r²SCAN predicts that Pb4ZrTi3O12 in I4mm has a direction-averaged coefficient of linear thermal expansion (CLTE) at 300 K of 2.8 ppm/°C, a fully quasi-harmonic thermal expansion coefficient at 300 K of 2.8 ppm/°C, a Grüneisen parameter γ at 300 K of 0.17, a thermal pressure slope α_V·K_T at 300 K of 0.43 MPa/K, a ΔV_ZP/V_static of 0.08 % of volume and a 300 K volume of 13.45 Å3/atom.
r²SCAN gives HfNiSi in Pnma a direction-averaged coefficient of linear thermal expansion (CLTE) at 300 K of 8.2 ppm/°C, an average linear CTE (300–1000 K) of 8.9 ppm/°C, a fully quasi-harmonic thermal expansion coefficient at 300 K of 8.5 ppm/°C, a Grüneisen parameter γ at 300 K of 1.72, a thermal pressure slope α_V·K_T at 300 K of 4.4 MPa/K and a ΔV_ZP/V_static of 0.43 % of volume.
r²SCAN gives LiNbO3-type lithium tantalate a direction-averaged coefficient of linear thermal expansion (CLTE) at 300 K of 11.3 ppm/°C, an average linear CTE (300–1000 K) of 13.4 ppm/°C, a fully quasi-harmonic thermal expansion coefficient at 300 K of 12.1 ppm/°C, a Grüneisen parameter γ at 300 K of 1.45, a thermal pressure slope α_V·K_T at 300 K of 4.3 MPa/K and a ΔV_ZP/V_static of 1.07 % of volume. Experiment gives it a linear thermal expansion coefficient of 16.2 10⁻⁶/K (along a, 298 K, linear term of fit about 25 C, sample with Curie temperature 601 C).
r²SCAN gives antiperovskite tetramanganese nitride a direction-averaged coefficient of linear thermal expansion (CLTE) at 300 K of 7.5 ppm/°C, an average linear CTE (300–1000 K) of 8.8 ppm/°C, a fully quasi-harmonic thermal expansion coefficient at 300 K of 7.8 ppm/°C, a Grüneisen parameter γ at 300 K of 1.05, a thermal pressure slope α_V·K_T at 300 K of 3.0 MPa/K and a ΔV_ZP/V_static of 0.64 % of volume.